rhombohedral Br2 I1 Tl1 [R-3m] by r2SCAN+rVV10 -> energy above hull 111 meV/atom, cohesive energy 2.12 eV/atom, density 4.59 g/cm³, formation energy with spin-orbit coupling -0.391 eV/atom
hexagonal Ca3 Ga1 Na3 Sb4 [P6_3mc] by r2SCAN+rVV10 -> energy above hull 0.0 meV/atom, cohesive energy 3.06 eV/atom, density 3.81 g/cm³, formation energy with spin-orbit coupling -0.850 eV/atom
trigonal Cl6 Ga1 Hf1 In1 [P312] by r2SCAN+rVV10 -> energy above hull 71 meV/atom, cohesive energy 3.84 eV/atom, density 3.49 g/cm³, formation energy with spin-orbit coupling -1.591 eV/atom
CeAg3F7 [Cm] by r²SCAN -> energy above hull 35 meV/atom, cohesive energy 4.13 eV/atom, density 5.56 g/cm³